1. tetragonal Th2 Zn1 (space group I4/mcm): PBEsol cell volume 308.2 Å³, number of atoms in the cell 12, volume per atom 25.68 Å³
2. Ti3Ag (space group Pm-3n): r²SCAN-L cell volume V 134.9 Å³, number of formula units Z 2